Calculated properties

VSiP (P4/nmm, No. 129)
functional: r²SCAN
cell volume per atom: 13.2 Å^3/atom

Al<sub>5</sub>Cu<sub>3</sub> (Pmm2, No. 25), [001] axis strained uniaxially by -0.75%
functional: GGA-PBE
remark: doubtful
E<sub>strain</sub>: 0.105 meV per atom